DFT results

Within PET-OMat-S (machine-learned potential), Li3LaAs2 (space group P-3m1) is found to have a volume of the unit cell (Z = 1) of 115.8 Å³.

Ta2TeO8 (space group P21/c) was studied in HSE06, where its cell volume V equals 261.1 Å³, its number of formula units Z equals 2 and its volume per atom equals 11.87 Å³.

Within r²SCAN+rVV10, alpha-SnSe (space group Pnma) is found to have a conventional cell volume (8 atoms) of 218.3 Å³ and a volume per atom of 27.29 Å³.

Within r²SCAN+rVV10, NiCrVO5 (space group C2/c) is found to have a volume of the conventional unit cell of 367.4 Å³ and a number of atoms in the cell of 32.

Ta2Ru5 (space group R-3m) was studied in PBEsol, where its volume of the unit cell (hexagonal axes, Z = 3) equals 307.0 Å³ and its volume per atom equals 14.62 Å³.

Within PBEsol, rock-salt PbTe (space group Fm-3m) is found to have a volume of the unit cell of 267.3 Å³ and a number of formula units Z of 4.

CdHg3Ge2Te8 (space group C2) was studied in HSE06, where its cell volume V equals 989.8 Å³, its number of atoms in the cell equals 28 and its volume per atom equals 35.35 Å³.

NaLiO2 (space group P63/mmc) was studied in PBEsol, where its unit cell volume equals 82.65 Å³ and its number of formula units Z equals 2.

BaBi5 (space group C2/m) was studied in r2SCAN, where its cell volume V (12 atoms) equals 423.7 Å³ and its volume per atom equals 35.31 Å³.

Within r2SCAN, YSc2Ge (space group Pnma) is found to have a volume of the unit cell (16 atoms) of 385.6 Å³.

Within PET-OMat-S (machine-learned potential), PdLi6 (space group R-3m) is found to have a cell volume V (hexagonal axes, 21 atoms) of 346.3 Å³.

Within PBEsol, AgCuZn4 (space group C2/m) is found to have a cell volume (Z = 2) of 165.1 Å³.

Within r2SCAN, chalcopyrite TlCuS2 is found to have a cell volume (Z = 4) of 356.5 Å³.

Within r2SCAN, Co3PtN (space group Pm-3m) is found to have a volume of the conventional unit cell (Z = 1) of 54.45 Å³.

Within r²SCAN+rVV10, NbPTe3Se (space group P1) is found to have a unit cell volume of 1892 Å³ and a number of atoms in the cell of 72.

MoPt6Zn (space group P4/mmm) was studied in PBEsol, where its unit cell volume (8 atoms) equals 118.2 Å³.